First-principles data

At the HSE06 level, amorphous Ge31Se69 (remark: a learned potential made the glass) shows a calculated band gap Eg excluding band-tail states of 2.196 eV.
According to HSE06, melt-quenched amorphous Ga–Si–Te (5 at.% Ga, 11 at.% Si and 84 at.% Te) (remark: a learned potential made the glass) has a calculated band gap Eg excluding band-tail states of 1.215 eV.
According to r2SCAN+D3, amorphous As38Si14Se37Te11 (remark: a learned potential made the glass) has a calculated band gap Eg excluding band-tail states of 1.678 eV.
According to HSE06, melt-quenched amorphous Ga–Ge–Sb–Te (10 at.% Ga, 5 at.% Ge, 5 at.% Sb and 80 at.% Te) (remark: a learned potential made the glass) has a calculated band gap Eg excluding band-tail states of 1.226 eV.